First-principles data

formula  space group  case  theory  remark  result  observed
Cu0.625Ag0.375GaSe2  I-42d  disordered solid solution  r2SCAN  -  mixing enthalpy ΔH_mix 8.8 meV/atom; interaction parameter Ω 0.150 eV per shared site; mass per unit volume 5.58 g/cm3; unit-cell volume increase over the Vegard value -0.1 %  -
monoclinic HgGa2PbCl4  C2/m  -  HSE06  -  calculated VBM–CBM gap 2.51 eV  -
orthorhombic NbCu3  Pmmn  -  r2SCAN  -  shear modulus μ 59.9 GPa; Young's modulus E 162 GPa; Poisson's ratio 0.35; mass per unit volume 8.98 g/cm3; B 180 GPa; universal anisotropy factor A_U 1.5  -
orthorhombic V2O5  Pnma  substitutional rhenium impurity at the vanadium site  r²SCAN+rVV10, against HSE06's band edges  -  depth of the donor charge transition level from the CBM 0.69 eV; depth of the defect's deepest level from the nearer band edge 1.47 eV  -
hexagonal Li8GeO6  P63cm  -  HSE06  -  calculated minimum direct energy gap 5.50 eV  -
Al2Te5  C2/m  on the lattice of Tl2Te5  PBEsol  -  density of states N(E) averaged over approximately E_F ± 0.2 eV 0.512 states/eV per atom  -
monoclinic Ac2MgCrO6  P21/c  -  r²SCAN+U  -  formation energy from the elements -3.23 eV per atom  -
rhombohedral KRhSe2  R3m  substitutional manganese impurity at the rhodium site, dopant: Mn, 14.3%  PBEsol  -  net magnetic moment of the simulation cell (spin only) 4 Bohr magnetons; largest local magnetic moment (spin contribution) 3.678 Bohr magnetons  -
tetragonal FePt2  I41/amd  -  r2SCAN  -  m(Fe) 3.41 Bohr magnetons  -
tetragonal KMnBr2F  P4/mmm  -  r²SCAN+U+rVV10  -  energy above the ground-state hull 27 meV/atom; mass per unit volume 3.76 g/cm3  -
monoclinic Fe3Ni4Ir  C2/m  -  r2SCAN  -  magnitude of the Fe spin magnetic moment with spin-orbit coupling 3.04 Bohr magnetons; magnitude of the Ni spin magnetic moment with spin-orbit coupling 0.78 Bohr magnetons; magnitude of the Ir spin magnetic moment with spin-orbit coupling 0.68 Bohr magnetons; net spin moment μ_S from a spin-orbit calculation 12.36 μB per formula unit  -
tetragonal Lu2S  P4/nmm  -  LAK  -  atomic volume 23.6 A^3/atom  -
hexagonal TaTiIr6  P-6m2  -  MACE-MPA-0 (machine-learned potential)  -  G_VRH 155.4 GPa; VRH-averaged elastic modulus E 405.5 GPa; C11 611.9 GPa; C12 250.9 GPa; C13 209.3 GPa; C33 555.6 GPa  -
UTiNb2O10  Fddd  holes  r²SCAN with spin–orbit coupling  The holes are so heavy that they may hop rather than move in bands, which the calculation assumes  peak thermoelectric power factor per relaxation time at 300 K 9.1 ×10¹⁰ W/(m K² s); peak thermoelectric power factor per relaxation time at 600 K 12 ×10¹⁰ W/(m K² s); peak thermoelectric power factor per relaxation time at 900 K 15 ×10¹⁰ W/(m K² s)  -
RbPbI3  Pnma  -  r²SCAN and r²SCAN+rVV10  -  maximum polar-mode LO frequency ω_LO 124 1/cm  -
rhombohedral Ba4CoI2O12  R-3m  -  r2SCAN  -  asymptotic Curie temperature -116 K  -
orthorhombic La2EuRhPt2Pb3  Amm2  -  r2SCAN  -  minimum rhodium–lead bond distance d_min 2.84 angstrom; minimum platinum–lead bond distance d_min 2.99 angstrom; minimum lanthanum–platinum bond distance d_min 3.10 angstrom; minimum europium–platinum bond distance d_min 3.19 angstrom  -
monoclinic AlVO4  C2/m  substitutional silicon impurity at the aluminum site  r²SCAN with HSE06 band edges  further charges may be stable  ε(1+/0) − E_v 3.01 eV; E_c − ε(1+/0) 0.86 eV  -
zinc-blende ZnSe  -  substitutional titanium impurity at the zinc site  r²SCAN with HSE06 band edges  -  ε(2+/1+) − E_v 0.66 eV; E_c − ε(2+/1+) 1.76 eV; ε(1+/0) − E_v 1.47 eV; E_c − ε(1+/0) 0.95 eV  ZnSe (F-43m): defect level above the valence band = 1.75 eV (for Ti, donor (0/+), substitutional on cation site)
Os(10-10)–ZrSe2 monolayer interface  -  -  r²SCAN+rVV10  -  unrelaxed work of adhesion 1.38 J/m²; height of the monolayer above the substrate surface 2.29 angstrom; contact work function 5.24 eV; vacuum-level shift ΔE_vac upon sheet adsorption -0.219 eV  -
tetragonal Ba4BiTe2Cl  I4/mmm  -  r²SCAN shifted to the HSE06 gap with spin–orbit coupling  -  calculated absorption onset energy minus bandgap 0.16 eV; E_onset (direct absorption, α = 10/μm) 2.06 eV; 589 nm absorption coefficient due to k-conserving transitions 11 per μm; theoretical maximum power conversion efficiency of a 0.5 μm thick solar cell from direct absorption 16.6 %  -
triclinic C22H8F8  P-1  -  r²SCAN+rVV10  -  avg. Bader charge (C) 0.22 e; avg. Bader charge (H) 0.07 e; avg. Bader charge (F) -0.67 e  -
monoclinic Y2PdSn3  Cm  -  r2SCAN  -  CIELAB lightness L* 79; CIE a* -2; CIELAB b* (+ yellow, − blue) 2; CIE 1976 a,b chroma 3  -
orthorhombic Cs(NH3)NH2  Pnma  -  r2SCAN  -  energy above the ground-state hull 0.0 meV/atom; E_coh 3.13 eV per atom; mass per unit volume 2.91 g/cm3  -
Fe3Pt13  Amm2  -  r2SCAN  -  magnetic moment 0.95 μB/atom  -
trigonal Cs3RbW2S8  P-3m1  -  r²SCAN+rVV10  -  5p orbital population per Cs atom (occupied states) 6.0; DOS-weighted average of E − E_VBM over occupied Cs 5p states -7.37 eV; 4p orbital population per Rb atom (occupied states) 6.0; DOS-weighted average of E − E_VBM over occupied Rb 4p states -9.88 eV; 5d orbital population per W atom (occupied states) 4.6; 3p orbital population per S atom (occupied states) 4.7  -
O3-KCrO2  -  temperature: 600 K  r²SCAN+U  -  lattice thermal conductivity 10 W m⁻¹ K⁻¹; isotope-pure lattice thermal conductivity (LTC) 10 W m⁻¹ K⁻¹; lattice thermal conductivity κ_L for 100 nm grains 8.3 W m⁻¹ K⁻¹; lattice thermal diffusivity 3.2 mm²/s; isochoric volumetric heat capacity 3.23 MJ/(m³ K); heat-capacity-weighted phonon–phonon linewidth in per cent of frequency 2.0  -
trigonal HgZn3S2Te2  P3m1  -  HSEsol  -  atomic volume 24.8 A^3/atom  -
tetragonal NaGdO2  I41/amd  temperature: 600 K  r2SCAN  -  lattice thermal conductivity 2.8 W m⁻¹ K⁻¹; isotope-pure lattice thermal conductivity (LTC) 2.8 W m⁻¹ K⁻¹; lattice thermal conductivity κ_L for 100 nm grains 2.0 W m⁻¹ K⁻¹; lattice thermal diffusivity 1.0 mm²/s; isochoric volumetric heat capacity 2.81 MJ/(m³ K); heat-capacity-weighted phonon–phonon linewidth in per cent of frequency 7.3  -
monoclinic RbGeVTe3  P21/m  -  r²SCAN+rVV10  -  opposite-spin valence band edge below the VBM 0.02 eV; opposite-spin conduction band edge above the CBM 0.81 eV  -
orthorhombic CaNdAlO4  Cmmm  start: r²SCAN  G₀W₀@r²SCAN  4f levels left out  minimum direct G0W0 band gap (r2SCAN starting point) 5.74 eV; offset of the smallest direct gap above the band gap in G0W0 starting from r2SCAN 0.00 eV  -
orthorhombic RbSmMo2O8  Pbcn  substitutional niobium impurity at the molybdenum site  r²SCAN with HSE06 band edges  further charges may be stable  photoluminescence linewidth at 300 K for recombination of a conduction-band electron with the defect in charge state 0 0.70 eV  -